DFT results

r2SCAN+U run on bismuth nickelate (BiNiO3) (P21/m, monoclinic) finished: Ni–O nearest-neighbor distance = 2.04 Å, Bi–O nearest-neighbor distance = 2.09 Å
DFT (r2SCAN) run on Ga2Ti5P2 (Cmce, orthorhombic) finished: Ti–P nearest-neighbor distance = 2.44 Å, Ti–Ga nearest-neighbor distance = 2.60 Å
r2SCAN+U run on CoRbF4 (P-1, triclinic) finished: Co–F nearest-neighbor distance = 1.80 Å, Rb–F nearest-neighbor distance = 2.87 Å
r2SCAN+rVV10 run on YLa3Ca3S8 (R-3m, rhombohedral) finished: Y–S nearest-neighbor distance = 2.76 Å, Ca–S nearest-neighbor distance = 2.83 Å, La–S nearest-neighbor distance = 2.91 Å
DFT (r2SCAN) run on CdThP2O8 (P-1, triclinic) finished: P–O nearest-neighbor distance = 1.53 Å, Cd–O nearest-neighbor distance = 2.32 Å, Th–O nearest-neighbor distance = 2.44 Å
r2SCAN+U run on VMgCaF6 (P-31c, trigonal) finished: Mg–F nearest-neighbor distance = 1.99 Å, V–F nearest-neighbor distance = 2.08 Å, Ca–F nearest-neighbor distance = 2.28 Å
r2SCAN+rVV10 run on Cs2Br5Cl12 (C2/m) finished: minimum Cl–Cl interatomic distance = 2.08 Å, Br–Cl nearest-neighbor distance = 2.34 Å, minimum Br–Br interatomic distance = 2.48 Å, Cs–Cl nearest-neighbor distance = 3.52 Å
r2SCAN+rVV10 run on UY2K3Se6 (C2/m, monoclinic) finished: Y–Se nearest-neighbor distance = 2.89 Å, U–Se nearest-neighbor distance = 2.95 Å, K–Se nearest-neighbor distance = 3.24 Å
DFT (r2SCAN) run on RuMoNb2 (P4/mmm, tetragonal) finished: Nb–Mo nearest-neighbor distance = 2.76 Å, Nb–Ru nearest-neighbor distance = 2.76 Å
DFT (r2SCAN) run on cubic yttrium oxyfluoride (F-43m, cubic) finished: Y–F nearest-neighbor distance = 2.33 Å, Y–O nearest-neighbor distance = 2.33 Å
DFT (r2SCAN) run on Pu4RbO12 (C2/m, monoclinic) finished: Pu–O nearest-neighbor distance = 1.82 Å, Rb–O nearest-neighbor distance = 2.92 Å
DFT (r2SCAN) run on Be2NdLiH8 (P-3, trigonal) finished: Be–H nearest-neighbor distance = 1.40 Å, Li–H nearest-neighbor distance = 1.91 Å, Nd–H nearest-neighbor distance = 2.34 Å
DFT (r2SCAN) run on PtSc6As2Se3 (C2/m, monoclinic) finished: Sc–Pt nearest-neighbor distance = 2.66 Å, Sc–As nearest-neighbor distance = 2.68 Å, Sc–Se nearest-neighbor distance = 2.76 Å
DFT (r2SCAN) run on CaV2B6 (Immm) finished: minimum B–B interatomic distance = 1.77 Å, V–B nearest-neighbor distance = 2.17 Å, Ca–B nearest-neighbor distance = 2.90 Å
DFT (r2SCAN) run on La2PaN4 (Pbam) finished: Pa–N nearest-neighbor distance = 2.15 Å, La–N nearest-neighbor distance = 2.45 Å
DFT (r2SCAN) run on RuNiLa (Imma, orthorhombic) finished: minimum Ru–Ru interatomic distance = 2.54 Å, minimum Ni–Ni interatomic distance = 2.66 Å, La–Ni nearest-neighbor distance = 3.02 Å
r2SCAN+rVV10 run on BiTlPo2 (R-3m, rhombohedral) finished: Bi–Po nearest-neighbor distance = 3.23 Å, Tl–Po nearest-neighbor distance = 3.41 Å
DFT (r2SCAN) run on strontium nitrate (Sr(NO3)2) (Pa-3, cubic) finished: N–O nearest-neighbor distance = 1.25 Å, Sr–O nearest-neighbor distance = 2.71 Å
DFT (r2SCAN) run on MgIn6Sn5 (Cmmm) finished: Mg–Sn nearest-neighbor distance = 3.21 Å, In–Sn nearest-neighbor distance = 3.24 Å, Mg–In nearest-neighbor distance = 3.26 Å, minimum Sn–Sn interatomic distance = 3.29 Å
r2SCAN+U run on SrCrAs2O8 (C2/m, monoclinic) finished: As–O nearest-neighbor distance = 1.65 Å, Cr–O nearest-neighbor distance = 1.84 Å, Sr–O nearest-neighbor distance = 2.56 Å
r2SCAN+U run on MgV2O10P2 (C2/m, monoclinic) finished: P–O nearest-neighbor distance = 1.50 Å, V–O nearest-neighbor distance = 1.60 Å, Mg–O nearest-neighbor distance = 2.03 Å
DFT (r2SCAN) run on HfAg2As2O6 (C2/m, monoclinic) finished: As–O nearest-neighbor distance = 1.69 Å, Hf–O nearest-neighbor distance = 2.03 Å, Ag–O nearest-neighbor distance = 2.33 Å
DFT (r2SCAN) run on NbHfEuNaO6 (F-43m, cubic) finished: Nb–O nearest-neighbor distance = 1.98 Å, Hf–O nearest-neighbor distance = 2.06 Å, Eu–O nearest-neighbor distance = 2.85 Å, Na–O nearest-neighbor distance = 2.85 Å
DFT (r2SCAN) run on Zn23Y6 (Fm-3m, cubic) finished: minimum Zn–Zn interatomic distance = 2.57 Å, Y–Zn nearest-neighbor distance = 3.05 Å